Calculated properties

Task: estimate the HSE06 hybrid DFT result for indium gallium arsenide (In₂GaAs₃) in I4̄m2.
Answer: calculated electronic band gap 0.6 eV

Q: What does DFT (PBEsol) give for the Cu-Pt compound CuPt in P4/mmm?
A: The lowest optical phonon frequency at Γ (imaginary shown as negative) is 172.1 cm^-1.

Task: estimate the r2SCAN meta-GGA result for PrIr2Zn9 in I41/amd.
Answer: average volume per atom 16 Å³ per atom

Q: What does r2SCAN meta-GGA give for the (110) face of Cr-Ga compound Cr₃Ga in Pm3̄n (terminated by 2 Cr over Cr)?
A: The work function φ is 3.9 eV.

Q: What does r2SCAN meta-GGA give for strontium yttrium germanide (SrY₂Ge₂) in P4/mbm?
A: The average Bader charge of Sr is 1.13 e, the average Bader charge of Y is 1.28 e and the average Bader charge of Ge is -1.80 e.

Q: What does strained cells' levels (r2SCAN, without spin-orbit coupling) give for Sn2SeS in P21/c (temperature: 600, bands: hse06, carriers: holes, doping: 19)?
A: The hole deformation potential is 4.2 eV.

Task: estimate the r2SCAN meta-GGA result for hexagonal elpasolite AlNaCs₂F₆ (T = 300 K).
Answer: a-axis lattice thermal conductivity of a single 100 nm grain 1.1 W m-1 K-1, κL ∥ b (within one 100 nm grain) 1.1 W m-1 K-1 and κL along c in a single 100 nm grain 0.97 W m-1 K-1

Task: estimate the r2SCAN meta-GGA result for Li3ErY2Se6 in C2/m.
Answer: distance between the nearest erbium and selenium atoms 2.83 angstrom, distance between the nearest lithium and selenium atoms 2.83 angstrom and distance between the nearest yttrium and selenium atoms 2.86 angstrom

Task: estimate the DD-r2SCANH result for strontium calcium molybdenum nitride (SrCa₂MoN₄) in Pmn2₁.
Answer: calculated electronic band gap 4.2 eV

Q: What does r2SCAN meta-GGA give for the Hf-W-Sn compound HfW₂Sn in P2₁/m?
A: The near-Fermi-level density of states (DOS, window half-width ≈ 0.4 eV) is 0.483 states/eV per atom.

Task: estimate the PET-OMat-S (machine-learned potential) result for palladium indium tin selenide (Pd₃InSnSe₂) in R3̄m.
Answer: lowest optical phonon frequency at Γ (imaginary shown as negative) 36.91 cm^-1

Q: What does MACE-MPA-0 (machine-learned potential) give for the (100) face of U-Ru-Sn compound U₂Ru₂Sn in P4/mbm (film thickness 7.5 Å)?
A: The specific surface energy is 1.5 J m-2.